amorphous In–Zn–Al–Sn–O (10.9 at.% In, 10.9 at.% Zn, 10.1 at.% Al, 8.5 at.% Sn and 59.5 at.% O) was studied in r2SCAN with HSE06's shift (remark: a learned potential made the glass), where its calculated optical gap E_opt from Tauc extrapolation equals 2.663 eV and its refractive index (633 nm) equals 1.964. Within HSE06+SOC, p-type carriers in triclinic BaAu₂SnSe₃S (P1, triclinic) is found to have a 900 K Seebeck coefficient when doped to 1e+18 carriers per cubic centimeter of 560 μV/K, a 900 K Seebeck coefficient when doped to 1e+19 carriers per cubic centimeter of 363 μV/K and a 900 K Seebeck coefficient when doped to 1e+20 carriers per cubic centimeter of 176 μV/K. triclinic BaCuRuO₅ (P1̄, triclinic) was studied in r²SCAN, where its K_0 equals 77 GPa. Ta3H2 (C2/m) was studied in r²SCAN, where its unscreened Drude plasma energy equals 5.14 eV, its smallest eigenvalue of the unscreened plasma frequency tensor equals 4.87 eV, its energy of the lowest plasmon mode equals 22.31 eV, its solar absorptance at zero transmittance equals 43 %, its visible light transmittance of a 10 nm film equals 21 % and its hyperbolic window width equals 0.00 eV. MgVRh2 (Fm-3m) was studied in r2SCAN+SOC, where its magnetic anisotropy energy density equals -0.87 MJ/m³ and its MAE equals -0.31 meV per magnetic atom. orthorhombic Ta₂O₅ (Cmmm, orthorhombic) (P2/m symmetry prior to optimization) was studied in GGA-PBEsol, where its energy difference ΔE with respect to the Cmmm phase equals 0.00 meV per atom. rhombohedral ZnNiF₆ (R3̄, rhombohedral) was studied in r2SCAN+rVV10, where its crystal density equals 4.59 g/cm³, its decomposition energy ΔE_d (compound minus competing phases) equals -99 meV per atom and its cohesive energy equals 3.54 eV/atom. alpha-Gd₂S₃ was studied in r2SCAN shifted to the HSE06 gap, where its static refractive index n(0) equals 2.69, its ε_inf equals 7.21, its refractive index at a wavelength of 589 nm equals 2.94, its optical anisotropy Δn in the long-wavelength limit equals 0.038, its refractive-index anisotropy at 589 nm equals 0.036 and its direct-transition absorption onset at α = 1 × 10⁴ cm⁻¹ equals 2.01 eV. a (110)-oriented orthorhombic SrCd₂ surface (Imma, orthorhombic) (4.3 Å thick) was studied in GGA-PBEsol, where its surface energy equals 0.7 J/m². Within r²SCAN, a (101̄2)-oriented trigonal Li₈Sb surface (P3̄m1, trigonal) is found to have a surface energy of 0.5 J/m². monoclinic Sr₄Mg₂Sb₃As (Cm, monoclinic) was studied in HSE06 (remark: doubtful: it includes the strain energy of another functional's geometry), where its energy relative to the composition-weighted average of Sr₂MgSb₂ and Sr₂MgAs₂ in their Cmc21 forms equals 4.342 meV per atom. Within LDA, trigonal Mg₃SeTe₂ (P3̄m1, trigonal) is found to have a harmonic mean of the directional hole effective masses of 0.303 m_e. Within r2SCAN+rVV10, monoclinic InTeSe₃ (P2₁/m, monoclinic) (remark: has imaginary modes; without LO-TO splitting) is found to have a highest Γ-point phonon frequency of 216 1/cm. Within r²SCAN, Co2FeGa (P4/mmm) is found to have a V_zz at the Co nucleus of -1.97 ×10²¹ V/m², an asymmetry parameter of the electric field gradient at Co of 0.00, a magnitude of the Co quadrupole coupling constant of 20.0 MHz, a frequency of the uppermost Co NQR line of 4.29 MHz, a V_zz at the Fe nucleus of 1.79 ×10²¹ V/m² and an asymmetry parameter of the electric field gradient at Fe of 0.00. orthorhombic BaLaAuTe₂S (Cmcm, orthorhombic) was studied in r2SCAN+rVV10, where its formation energy equals -1.6 eV/atom. Within r2SCAN+rVV10, monoclinic C₄H₆CdO₂S₄ (C2/c, monoclinic) is found to have a K_0 of 18 GPa. Within WC, triclinic BeInAlTeSe₃ (P1, triclinic) (at 6 gigapascals) is found to have a calculated electronic band gap of 1.4 eV. trigonal TlNiInF₆ (P312, trigonal) was studied in r2SCAN+U, where its V_zz at the Tl nucleus equals -6.00 ×10²¹ V/m², its asymmetry parameter of the electric field gradient at Tl equals 0.00, its V_zz at the Ni nucleus equals 0.43 ×10²¹ V/m², its asymmetry parameter of the electric field gradient at Ni equals 0.00, its magnitude of the Ni quadrupole coupling constant equals 1.69 MHz and its frequency of the uppermost Ni NQR line equals 0.847 MHz. rhombohedral Cd₂HfNbO₆ (R3, rhombohedral) was studied in HSE06, where its calculated smallest direct gap equals 3.34 eV and its crystal density equals 6.26 g/cm³. Within r2SCAN+rVV10, monoclinic Cu₂Hg₂SnSe₅ (C2, monoclinic) is found to have a crystal density of 6.87 g/cm³, a decomposition energy ΔE_d (compound minus competing phases) of 17 meV per atom, a cohesive energy of 2.97 eV/atom and a DOS at E_F of 0.01 per eV per atom. Within r²SCAN, RuIr2ZnGa2Ge2 (Pnn2) is found to have a formation energy of -0.4 eV/atom. Within HSE06, a Hᵢ-V(O) pair in c-In₂O₃ (remark: the atom fills the vacancy) is found to have a metastable trap level E_t − E_v (2+/+) of 1.79 eV and a metastable trap depth E_c − E_t (2+/+) of 0.82 eV. Within r2SCAN+SOC, p-type carriers in orthorhombic Sr₃In₄Pb (Cmcm, orthorhombic) (remark: The undoped crystal's own electrons and holes change the coefficient by 10 μV/K or more up to 10²⁰ per cm³ at 300 K, up to 10²¹ at 600 K and up to 10²¹ at 900 K, and the second set's often at heavier doping and lower temperature too. Those values hang on the overlap, and on giving electrons and holes the same relaxation time. r2SCAN can close a real gap. HSE06 gives these bands no gap) is found to have a 300 K Seebeck coefficient when doped to 1e+18 carriers per cubic centimeter of 2 μV/K, a 300 K Seebeck coefficient when doped to 1e+19 carriers per cubic centimeter of 2 μV/K, a 300 K Seebeck coefficient when doped to 1e+20 carriers per cubic centimeter of 3 μV/K and a 300 K Seebeck coefficient when doped to 1e+21 carriers per cubic centimeter of 12 μV/K. cuprite (Cu₂O) (+3% biaxial strain parallel to (111)) was studied in RS-DDH, where its calculated minimum direct band gap equals 1.503 eV. In the lab, unstrained Cu2O (Pn-3m) shows a band gap of 2.17 eV (300 K, direct). Within r2SCAN+rVV10, triclinic C₁₆H₁₇BrN₂O₄ (P1̄, triclinic) is found to have a per-atom electron population of the occupied C(2p) states of 2.7, a band center ε_2p − E_VBM of occupied C states of -5.74 eV, a per-atom electron population of the occupied H(1s) states of 0.7, a band center ε_1s − E_VBM of occupied H states of -5.88 eV, a per-atom electron population of the occupied O(2p) states of 4.3 and a band center ε_2p − E_VBM of occupied O states of -5.00 eV. monoclinic Cd₂MgS₃ (Cc, monoclinic) was studied in GGA-PBEsol, where its K_0 equals 60 GPa. monoclinic La₃Ni₇Ge₄ (C2/m, monoclinic) was studied in r²SCAN, where its imaginary part of the interband dielectric function at 3 eV equals 12 and its imaginary part of the interband dielectric function at 5 eV equals 9.0. Within r2SCAN with HSE06 band edges, the As(Ge) defect in monoclinic Ge(SO₃)₂ (P2₁/c, monoclinic) is found to have a ZPL energy for hole capture by the -1 charge state of 2.68 eV, a relaxation energy for hole capture in charge state -1 of 1.13 eV, a mean phonon energy E_ph for capture of a hole by the -1 charge state of 71 meV, a lower bound on the Huang–Rhys factor S for hole capture in charge state -1 of 15.8, a classical barrier for nonradiative hole capture in charge state -1 of 0.53 eV and an emission maximum assuming radiative hole capture by a center of charge -1 of 1.55 eV. cubic TaCo₄Ir (F4̄3m, cubic) was studied in r²SCAN, where its formation energy equals -0.2 eV/atom. triclinic YMn₂Co (P1̄, triclinic) was studied in r²SCAN, where its crystal density equals 6.07 g/cm³, its decomposition energy ΔE_d (compound minus competing phases) equals 44 meV per atom, its cohesive energy equals 3.95 eV/atom and its DOS at E_F equals 0.35 per eV per atom. orthorhombic La₆Zn₅Ga (Cmmm, orthorhombic) was studied in r²SCAN, where its perceptual lightness L* equals 83, its color coordinate a* equals -4, its CIELAB b* equals 0.00 and its C*_ab equals 4. monoclinic Be₂CoBr₆ (C2/c, monoclinic) was studied in r2SCAN+U+rVV10, where its electron density-of-states effective mass equals 23 m_e, its effective conduction band density of states (300 K) equals 2.7e+21 per cm³, its ΔE to next CB (same spin) equals 0.04 eV, its valence-band hole effective mass equals 3.9 m_e, its hole density-of-states effective mass equals 8.1 m_e and its effective DOS N_v (T = 300 K) equals 5.7e+20 per cm³.